Computed values

| formula | symmetry | system | functional | frequency at which the normalised accumulated lattice thermal conductivity reaches 50% [cm⁻¹] | frequency at which the normalised accumulated lattice thermal conductivity reaches 90% [cm⁻¹] |
|---|---|---|---|---|---|
| caesium trivanadate | P21/m | at 300 K | DFT (r2SCAN) | 47 | 337 |